First-principles data

* Ag2RuAsO6 (space group P1): DFT-r2SCAN magnetic moment per formula unit 0.00 μB
* ReAsTe (space group Pmn21): DFT-r2SCAN magnetic moment per formula unit 0.00 μB